Calculated properties

| Crystal | Symmetry | Functional | E_hull [meV/atom] | Cohesive energy [eV atom⁻¹] | Total density of states (TDOS) at E_F [per eV per atom] | Band-structure Sommerfeld coefficient γ_band [mJ/(mol K²)] | ρ [g/cm3] |
|---|---|---|---|---|---|---|---|
| V4Rh5Zn | P4/mmm | r2SCAN meta-GGA | 36 | 5.17 | 0.70 | 16.4 | 9.60 |